First-principles data

BeB<sub>3</sub>P<sub>3</sub>O<sub>13</sub> (P1, No. 1) by r2SCAN -> crystallographic density D<sub>x</sub> 2.63 g/cm^3, E<sub>compound</sub> − E<sub>competing</sub> phases 83 meV atom⁻¹, E<sub>coh</sub> per atom 5.92 eV per atom
HfZrB<sub>2</sub>O (R3m, No. 160) by phonons alone in PBEsol, at 300 K -> electron mean free path λ (300 K) 14.6 nm